First-principles data

At the Stillinger-Weber (force field) level, wurtzite CdTe shows a cell volume V (4 atoms) of 135.9 Å³ and a volume per atom of 33.97 Å³. At the r2SCAN level, MnCo5Pt4 (C2) shows a cell volume V of 526.8 Å³ and a number of formula units Z of 4. At the PBEsol level, Ag2GaAlTe4 (Fmm2) shows a cell volume V of 954.8 Å³ and a number of formula units Z of 4. According to r2SCAN, MgLa2 (No. 63) has a cell volume V (Z = 4) of 407.4 Å³. According to r2SCAN, Al2GeO4 (No. 40) has a cell volume V of 385.0 Å³, a number of formula units Z of 4 and a volume per atom of 13.75 Å³. At the r2SCAN level, CaIrPtSi2 (P4/nmm) shows a cell volume V of 169.9 Å³ and a number of atoms in the cell of 10. According to r2SCAN, Li4CdN2 (No. 166) has a cell volume V (hexagonal axes, 21 atoms) of 229.8 Å³. According to EAM (force field), Ti3Al (No. 194) has a cell volume V (8 atoms) of 137.6 Å³. According to LDA, TaTiSi2 (No. 65) has a cell volume V of 117.1 Å³, a number of atoms in the cell of 8 and a volume per atom of 14.64 Å³. According to MACE-MPA-0 (machine-learned potential), Mn3Co4Ga (No. 123) has a cell volume V of 95.18 Å³ and a number of formula units Z of 1. According to PBEsol, ScB2AlN4 (P3m1) has a cell volume V of 71.81 Å³, a number of formula units Z of 1 and a volume per atom of 8.976 Å³. According to HISS, YInHf2O7 (No. 74) has a cell volume V (44 atoms) of 555.1 Å³.